Compound	Space group	Theory	net piezomagnetic moment per magnetic atom at 1% strain [μB]	Strain-induced magnetization at 1% strain [mT]	Energy gain of the unstrained magnetic order over the lowest-energy collinear order [meV per magnetic atom]
titanium carbide Ti₇C₃	R-3m	DFT (r2SCAN)	0.00	0	0.0